Calculations on RuB₃ (P6̄m2) with PBEsol yield a cell volume of 32.48 Å³ and a number of atoms in the cell of 4.
Calculations on TlGa12As13 (R3) with r2SCAN yield a conventional cell volume (hexagonal axes) of 1814 Å³, a number of atoms in the cell of 78 and a volume per atom of 23.25 Å³.
With r2SCAN, we obtain for SrGaB₂S₂O₄ (P1̄) a unit cell volume of 138.0 Å³ and a number of atoms in the cell of 10.
With rVV10, we obtain for CaSe2 (I4/mmm) a cell volume of 161.0 Å³, a number of atoms in the cell of 6 and a volume per atom of 26.83 Å³.
With HSE06, we obtain for PbSrBiSbO₆ (F4̄3m) a volume of the unit cell (Z = 4) of 608.1 Å³.
Calculations on ScBN₂ (P3m1) with vdW-DF3-opt2 yield a volume of the unit cell of 40.54 Å³, a number of formula units Z of 1 and a volume per atom of 10.14 Å³.
With r2SCAN, we obtain for SrPd₅Sn₃ (Cmcm) a cell volume V (Z = 4) of 764.3 Å³.
Calculations on MnFePtNi (P4mm) with PET-OMat-S (machine-learned potential) yield a unit-cell volume (4 atoms) of 52.56 Å³.